Computed values

When Cs10LaIr9O30 (R-3m) is calculated with r2SCAN meta-GGA, the modulus of elasticity in shear is 20 GPa and the Young's modulus (Y) is 54 GPa.